First-principles data

HfSn₃S₈ [P2] was studied in MS-B86bl, where its energy of mixing from SnS2 and HfS2 in the Pbcn structure equals 6.327 meV/atom.